Calculated properties

wolframite NiWO4 was studied in DFT (PBE) (remark: other calculations of this phase find no net moment), where its total magnetic moment per formula unit equals 2.00 μB.